First-principles data

Task: estimate the r²SCAN result for MnPd3Zn2 in Cmmm.
Answer: magnetic moment 0.0 μB/atom

Q: What does r²SCAN give for Co4HfIr in F-43m?
A: The formation energy is -0.3 eV/atom.

Q: What does r²SCAN give for silver subfluoride (Ag2F) in P-3m1?
A: The resistivity times mean free path along worst axis is 101 ×10⁻¹⁶ Ω m².

Task: estimate the r2SCAN+rVV10 result for C2H8CaO6P2 in C2/c.
Answer: elastic constant (C44) 27.8 GPa, elastic constant (C55) 12.5 GPa, elastic constant (C66) 8.2 GPa, elastic constant (C15) -3.8 GPa, elastic constant (C25) -5.8 GPa and elastic constant (C35) -5.9 GPa

Task: estimate the r²SCAN result for CoIr4V4 in I4/mmm.
Answer: states at the Fermi level per eV per atom of its element (V 3d) 1.09, states at the Fermi level per eV per atom of its element (Co 3d) 0.47 and states at the Fermi level per eV per atom of its element (Ir 5d) 0.32

Task: estimate the r2SCAN+rVV10 result for BaF12P2 in P1.
Answer: electron mass (at 3° from a) 0.61 m_e, electron mass (at 8° from the normal to the ac plane) 0.72 m_e and electron mass (at 3° from the normal to the ab plane) 0.98 m_e

Task: estimate the r²SCAN result for Au9Ca3Sb2 in Immm.
Answer: states at the Fermi level per eV per atom of its element (Ca 3d) 0.24, states at the Fermi level per eV per atom of its element (Au 5d) 0.070, states at the Fermi level per eV per atom of its element (Sb 5s) 0.037 and states at the Fermi level per eV per atom of its element (Sb 5p) 0.56

Q: What does r2SCAN with HSE06 band edges give for a gallium-on-silver antisite defect in tetragonal AgGaS2 (in the growth that favours it most) (remark: further charges may be stable)?
A: The formation energy with Fermi level in mid gap is 1.00 eV.

Task: estimate the HSE result for Te on Zn's site in Zn3TeSe2 in Cc (site 4a at 0.03 0.41 0.02).
Answer: transition level above valence band (+2/+1) 0.35 eV, transition level below conduction band (+2/+1) 1.92 eV, transition level above valence band (+1/0) 0.93 eV, transition level below conduction band (+1/0) 1.34 eV, transition level above valence band (0/-1) 1.65 eV and transition level below conduction band (0/-1) 0.62 eV

Task: estimate the r2SCAN with HSE06 band edges result for fluorine at the oxygen position in cubic OSZr (in the growth that favours it most) (remark: further charges may be stable).
Answer: formation energy with Fermi level in mid gap -0.22 eV

Task: estimate the r²SCAN result for Nb3S6Sn in P6_3/mcm (remark: metallic, and in good metals electrons carry most of the heat).
Answer: bulk over shear modulus 1.46, longitudinal sound speed 5.18 km/s, transverse sound speed 3.10 km/s, mean sound speed 3.43 km/s, Debye temperature 369 K and minimum lattice thermal conductivity 0.82 W/(m K)

Task: estimate the r2SCAN with HSE06 band edges result for the sulfur self-interstitial in P2S8Zn3 in P-4n2 (remark: further charges may be stable).
Answer: zero phonon line (electron capture at charge +2) 2.88 eV, relaxation energy (electron capture at charge +2) 1.44 eV, mean phonon energy (electron capture at charge +2) 29 meV, classical barrier to nonradiative capture (electron capture at charge +2) 0.36 eV, emission peak if radiative (electron capture at charge +2) 1.44 eV and emission width at 300 K (electron capture at charge +2) 0.68 eV

Task: estimate the r²SCAN result for BF6HRb2 in Cm.
Answer: quadrupole coupling size (B) 0.217 MHz, highest NQR line (B) 0.113 MHz, field gradient Vzz (H) 1.07 ×10²¹ V/m², field gradient's asymmetry (H) 0.01, quadrupole coupling size (H) 0.074 MHz and highest NQR line (H) 0.056 MHz

Q: What does r2SCAN+U give for MgMn3NiO8 in R-3m?
A: The shear modulus is 74 GPa and the Young's modulus is 184 GPa.

Task: estimate the r²SCAN result for the (10-10) surface of LaPd6Ga4 in P-6m2 (ending in 2 Pd over Ga, Ga, 2 Pd and Pd and, on the other side, ending in La over Pd).
Answer: mean surface energy 1.43 J/m² and mean tensile surface stress averaged over directions 1.0 N/m

Q: What does r2SCAN+rVV10 with HSE06 band edges give for a film of fluorite-type PrH2(111) on orthorhombic TaVO5(010) (remark: this method failed a lab check: a barrier's change between two metals on one substrate; 4f levels left out)?
A: The electron barrier is 0.00 eV and the hole barrier is 3.50 eV.

Q: What does r2SCAN with HSE06 band edges give for the yttrium self-interstitial in AlO6Y3 in Cmc2_1?
A: The transition level above valence band (0/-1) is 5.62 eV.

Task: estimate the PBE0 result for a complex of nitrogen at the oxygen position and a missing oxygen atom in GaInO4Zn in P2/m (an ordered alloy) (remark: N_O–v_O(+6) may not be converged; N_O(+4) may not be converged).
Answer: binding energy (positive if they attract) (N_O(+4) + v_O(+2) → N_O–v_O(+6)) -1.68 eV

Q: What does r²SCAN give for RuTa2V in P4/mmm?
A: The shear modulus is 110 GPa, the Young's modulus is 287 GPa, the Poisson ratio is 0.30, the density is 13.7 g/cm³, the hydrostatic bulk modulus is 241 GPa and the universal anisotropy index is 0.03.

Task: estimate the r²SCAN result for GeTaV in P-62m.
Answer: interband ε2 (0.5 eV) 46, interband ε2 (0.75 eV) 36, interband ε2 (1 eV) 30, interband ε2 (1.25 eV) 27, interband ε2 (1.5 eV) 32 and interband ε2 (2 eV) 28

Task: estimate the HSE result for a complex of sulfur at the arsenic position and tellurium at the arsenic position in AsGa (remark: the host may rearrange around S_As–Te_As(0)).
Answer: transition level above valence band (+2/0) 1.20 eV and transition level below conduction band (+2/0) 0.15 eV

Task: estimate the r2SCAN+rVV10 result for RbSSbSe in P-1.
Answer: formation energy -0.8 eV/atom

Task: estimate the r2SCAN+rVV10 result for CsO6Ti2Y in P4/mmm.
Answer: bulk modulus 89 GPa

Task: estimate the r²SCAN result for GeInRh in P-62m.
Answer: resistivity times mean free path along worst axis 20.0 ×10⁻¹⁶ Ω m²